First-principles data

Calculations on BFe3 in Cmcm, No. 63 with PET-OMat-S (machine-learned potential) yield a unit cell volume (16 atoms) of 155.5 Å³ and a volume per atom of 9.717 Å³.
Calculations on InGaAl2N4 in P3m1 with PBE yield a volume of the conventional unit cell of 97.61 Å³, a number of atoms in the cell of 8 and a volume per atom of 12.20 Å³.